Simulation summary

crystal & space group & system & theory & remark & CBM effective mass [mₑ] \\
\hline
KAuO2 & C2/m & - & r2SCAN & - & 0.90 \\
RbK3Te2 & P-4m2 & - & r2SCAN+rVV10 & - & 0.32 \\
Zn$_3$Al$_2$O$_6$ & R3m & - & r2SCAN+rVV10 & - & 0.33 \\
Sr$_2$SiGeH$_{12}$ & R$\bar{3}$m & +2.4% biaxial strain in the (0001) plane & SOGGA & - & 0.30 \\
MgCd5Se6 & C222 & - & GLLB-SC & - & 0.13 \\
MgHfSe$_3$ & Cmc2$_1$ & - & r2SCAN+rVV10 & - & 0.87 \\
CsBeCl3 & C2/m & - & PBEsol & - & 0.40 \\
Tl2BaSe2 & R-3m & - & r2SCAN+rVV10 & - & 0.47 \\
Ba$_5$Hf$_4$O$_{13}$ & I4/mmm & -2% uniaxial strain along [001] & PBEsol & - & 0.48 \\
HfZr2PbO8 & I-42m & - & r2SCAN & - & 0.77 \\
Ta$_4$OTe$_9$I$_4$ & C2/c & - & r2SCAN+rVV10 & - & 2.80 \\
BaAg$_2$GeS$_4$ & I222 & - & r2SCAN, without spin-orbit coupling, over all directions & - & 0.30 \\
SbS$_{24}$I$_3$ & R3m & - & r2SCAN+rVV10 & - & 1.90 \\
La$_2$Te$_3$ & R$\bar{3}$c & - & PBEsol & - & 0.90 \\
LaZrTa$_3$O$_{11}$ & C2 & - & r2SCAN & - & 6.60 \\
CdMgSe$_2$ & P3m1 & - & PBEsol & - & 0.12 \\
CuO & I4/m & - & r2SCAN & - & 1.20 \\
MgSn2Se4 & C2/m & - & r2SCAN+rVV10 & - & 0.24 \\
NiTa$_2$O$_6$ & Pbcn & - & r2SCAN+U & - & 3.00 \\
In$_2$ZrCl$_6$ & P$\bar{3}$1m & - & TASK & doubtful & 2.30 \\
Tl$_2$ReI$_4$Cl$_2$ & C2/m & - & r2SCAN+rVV10 & - & 1.10 \\
CsLi2BrCl2 & Cmcm & - & r2SCAN+rVV10 & - & 0.43 \\
Sr4Nb2O9 & C2/c & - & r2SCAN & - & 2.30 \\
KTlBeF6 & P21/m & - & r2SCAN & - & 0.88 \\
Cs$_2$SnBrCl$_3$I$_2$ & Fmm2 & - & M06-SX & - & 0.41 \\
K$_2$PBr$_5$ & I4mm & - & LDA & - & 0.47 \\
CaMnOS & Cmc21 & - & r2SCAN & - & 1.40 \\
C16H6S6 & C2/c & at 1.5 GPa & LDA & - & 2.33 \\
La$_2$PbI$_2$ & R$\bar{3}$m & +0.5% biaxial strain in the (001) plane & PBEsol+D3(BJ) & doubtful: the gap is so narrow that the bands may be inverted & 0.31 \\
CdZn3O4 & R3m & - & r2SCAN & - & 0.13 \\
TiV7O12 & P1 & - & r2SCAN+U & - & 17.00 \\
Cd$_3$ZnSe$_2$Te$_2$ & R3m & - & HLE17 & - & 0.14 \\